DFT results

triclinic Li<sub>4</sub>NbO<sub>5</sub> [P1] was studied in DFT-r2SCAN, where its G-modulus equals 57 GPa and its Young's modulus of elasticity equals 139 GPa.
Within r2SCAN+rVV10, La8Bi3SbTe4 [R-3m] is found to have a N(E<sub>F</sub>) including spin-orbit coupling of 0.46 per eV per atom.